{"compound": "LaCu3Ga2", "space_group": "No. 65", "method": "DFT (r2SCAN)", "resistivity at 300 K [μΩ cm]": 16.8}
{"compound": "hcp K", "observed": "K (Im-3m): resistivity = 7 μΩ cm (273 K)", "method": "DFT-PBEsol", "resistivity at 300 K [μΩ cm]": 5.4}
{"compound": "B2 MgY", "system": "uniaxial strain ε = +0.8% along [110]", "method": "DFT-PBEsol", "resistivity at 300 K [μΩ cm]": 46.6}
{"compound": "C15 ZrMo2", "method": "DFT (r2SCAN)", "resistivity at 300 K [μΩ cm]": 13.0}
{"compound": "L12 ScAl3", "system": "-1.5% isotropic strain within the (110) plane", "method": "DFT-PBEsol", "resistivity at 300 K [μΩ cm]": 6.0}
{"compound": "HfNb3N4", "space_group": "No. 187", "system": "constrained to the HfZr3N4 lattice", "method": "DFT-PBEsol", "remark": "doubtful", "resistivity at 300 K [μΩ cm]": 69.8}
{"compound": "NaCl-type SnAs", "system": "uniaxial strain ε = +1% along [001]", "observed": "unstrained SnAs (Fm-3m): resistivity = 50 μΩ cm (298 K)", "method": "DFT (r2SCAN)", "resistivity at 300 K [μΩ cm]": 10.1}
{"compound": "Pt", "system": "-3% isotropic strain within the (001) plane", "observed": "unstrained Pt (Fm-3m): resistivity = 10.6 μΩ cm (bulk)", "method": "DFT-PBEsol", "resistivity at 300 K [μΩ cm]": 8.0}
{"compound": "B2 YRh", "space_group": "No. 221", "method": "DFT-PBEsol", "resistivity at 300 K [μΩ cm]": 7.4}
{"compound": "NiCu3", "space_group": "No. 123", "observed": "Cu0.75Ni0.25 (alloy, Fm-3m): resistivity = 30.6 μΩ cm (polycrystal, 293 K, annealed, nominal composition)", "method": "DFT-PBEsol", "resistivity at 300 K [μΩ cm]": 3.0}
{"compound": "antiperovskite La3SnN", "method": "DFT-PBEsol", "resistivity at 300 K [μΩ cm]": 39.8}
{"compound": "MgIr2Ga", "space_group": "Fm-3m", "method": "DFT-PBEsol", "resistivity at 300 K [μΩ cm]": 2.9}
{"compound": "Na3BaSrN", "space_group": "No. 156", "method": "DFT-PBEsol", "resistivity at 300 K [μΩ cm]": 14.5}
{"compound": "Au", "observed": "resistivity = 2.35 μΩ cm (DC)", "method": "DFT-PBEsol", "resistivity at 300 K [μΩ cm]": 2.4}
{"compound": "rock-salt TiN", "space_group": "Fm-3m", "observed": "resistivity = 25 μΩ cm (bulk)", "method": "DFT (r2SCAN)", "resistivity at 300 K [μΩ cm]": 16.9}
{"compound": "Li5Tl2", "space_group": "R-3m", "method": "DFT-PBEsol", "resistivity at 300 K [μΩ cm]": 18.4}